First-principles data

LDA run on Pb2HfNbO6 in R3m, rhombohedral finished: cell volume (hexagonal axes) = 396.3 Å³, number of atoms in the cell = 30, volume per atom = 13.21 Å³
BLYP+D3 run on CsO (cesium peroxide) in Immm, orthorhombic finished: cell volume (8 atoms) = 226.8 Å³
r2SCAN run on Tl2MoSe4 in I-42m finished: cell volume (14 atoms) = 475.6 Å³
PBEsol run on Pb4SeS3 in Pm-3m finished: cell volume = 211.8 Å³, number of atoms in the cell = 8